| formula | symmetry | theory | avg. Bader vol. (Pd) [Å3] | avg. Bader vol. (Pt) [Å3] | avg. Bader vol. (Se) [Å3] |
|---|---|---|---|---|---|
| Pd1 Pt2 Se4 | Fd-3m | r2SCAN | 23.0 | 18.0 | 22.0 |